DFT results

According to r²SCAN+U, orthorhombic PrCrO$_3$ (at 600 K) has a κ$_L$ along a in a single 100 nm grain of 2.8 W/m-K, a grain-interior phonon thermal conductivity parallel to b at 100 nm grain size of 2.8 W/m-K and an intragranular κ$_{lat}$ along the c axis (grain size 100 nm) of 2.9 W/m-K. At the r2SCAN level, amorphous Zr$_{0.5}$N$_{0.35}$Ta$_{0.1}$B$_{0.05}$ (remark: a learned potential made the glass; some cells are partly ordered) shows a mass per unit volume of 7.50 g/cm3. According to r2SCAN, TiPd$_6$Au$_5$ [Cmmm, No. 65] has a nearest-neighbour bond length d(Pd–Au) of 2.72 Å and a nearest-neighbour bond length d(Ti–Pd) of 2.73 Å. At the r²SCAN+rVV10 level, BiSbP [P-1, No. 2] shows an EFG V$_{zz}$ (Bi) of -19.4 ×10²¹ V/m², a Bi-site field-gradient asymmetry parameter of 0.56, a Bi quadrupolar coupling constant C$_Q$ (absolute value) of 197 MHz, a highest zero-field quadrupole resonance frequency of the Bi nuclei of 32.1 MHz, an EFG V$_{zz}$ (Sb) of 9.56 ×10²¹ V/m² and a Sb-site field-gradient asymmetry parameter of 0.83.